Calculated properties

HSE06+D3 run on Bi4Te5S (space group No. 8) finished: cell volume = 624.6 Å³, number of formula units Z = 2
rev-vdW-DF2 run on Ti2PtSe6 (space group P-31m) finished: conventional cell volume = 197.6 Å³, number of formula units Z = 1
PBE run on Dy6Co3Sn14 (space group Pmm2) finished: unit cell volume = 551.1 Å³, number of atoms in the cell = 23
r2SCAN run on RhFeTaTi (space group No. 216) finished: conventional cell volume = 236.3 Å³, number of formula units Z = 4, volume per atom = 14.77 Å³
HSE12s run on chalcopyrite-type zinc silicon phosphide finished: conventional cell volume = 305.6 Å³, number of formula units Z = 4
PBE+D3(BJ) run on iron(II) sulfide (space group No. 129) finished: unit cell volume (Z = 2) = 62.29 Å³
r2SCAN+rVV10 run on BiInS (space group No. 12) finished: conventional cell volume = 358.8 Å³, number of atoms in the cell = 12
r2SCAN run on BiPd2La5 (space group No. 140) finished: cell volume V = 975.0 Å³, number of formula units Z = 4
PBE run on soluble anhydrite (calcium sulfate) (space group No. 180) finished: volume of the conventional unit cell = 274.7 Å³, number of atoms in the cell = 18, volume per atom = 15.26 Å³
optB88-vdW run on Rb4HIBr2 (space group No. 10) finished: conventional cell volume (8 atoms) = 326.2 Å³, volume per atom = 40.78 Å³
TM run on Sn6AuNi5 (space group No. 148) finished: conventional cell volume (hexagonal axes, Z = 3) = 631.1 Å³
PBE+U run on CdFe2TiO6 (space group R3) finished: unit cell volume (hexagonal axes) = 336.9 Å³, number of formula units Z = 3, volume per atom = 11.23 Å³
HSE06+D3 run on GeSe2O6 (space group No. 14) finished: volume of the conventional unit cell (Z = 2) = 245.3 Å³
SG4 run on CaCdOTe (space group P63mc) finished: unit cell volume (Z = 2) = 185.3 Å³
r2SCAN run on InZn2LaGe (space group No. 44) finished: unit cell volume = 212.4 Å³, number of formula units Z = 2
r2SCAN run on BeZnTe2 (space group No. 160) finished: cell volume (hexagonal axes) = 307.3 Å³, number of formula units Z = 3, volume per atom = 25.61 Å³
PBE run on GeHf2O6 (space group No. 21) finished: unit-cell volume = 406.7 Å³, number of atoms in the cell = 18, volume per atom = 22.59 Å³
PBE run on CsCaInSe3 (space group Cmcm) finished: unit cell volume = 837.8 Å³, number of atoms in the cell = 24
r2SCAN run on ordered Mg0.8Zn0.2Pt (space group No. 123) finished: unit cell volume (10 atoms) = 151.8 Å³
WC run on CaCrO4 (space group I41/amd) finished: volume of the conventional unit cell = 326.5 Å³, number of atoms in the cell = 24
optB86b-vdW run on high-temperature Ru2Ge3 finished: unit cell volume (20 atoms) = 307.4 Å³
r2SCAN run on Sc2TaC2 (space group C2/c) finished: cell volume V = 291.2 Å³, number of formula units Z = 4, volume per atom = 14.56 Å³
PBEsol run on Lu2YLaO6 (space group No. 123) finished: unit cell volume = 146.1 Å³, number of atoms in the cell = 10
PBEsol run on Au2ZnPt (space group No. 139) finished: cell volume (Z = 4) = 251.6 Å³, volume per atom = 15.72 Å³
PBE+U run on EuCa2Ge3O9 (space group P-1) finished: conventional cell volume (30 atoms) = 463.5 Å³, volume per atom = 15.45 Å³
PBEsol run on PbSiP2 (space group I-42d) finished: cell volume V (Z = 4) = 347.9 Å³
LDA run on Sr2GaSi (space group Amm2) finished: cell volume V = 220.0 Å³, number of formula units Z = 2
r2SCAN+rVV10 run on corundum-type titanium(III) oxide finished: unit cell volume (hexagonal axes, Z = 6) = 307.4 Å³
PET-OMAD-S (machine-learned potential) run on AlGa4AsP4 (space group No. 160) finished: conventional cell volume (hexagonal axes) = 620.3 Å³, number of formula units Z = 3, volume per atom = 20.68 Å³
r2SCAN+rVV10 run on MgAgYTe3 (space group No. 11) finished: cell volume (Z = 2) = 325.6 Å³
PBE+D3(BJ) run on chalcopyrite CuAlS2 (space group I-42d) finished: cell volume V (Z = 4) = 291.5 Å³
LDA run on VTi3Si4 (space group No. 47) finished: unit cell volume (8 atoms) = 107.9 Å³, volume per atom = 13.49 Å³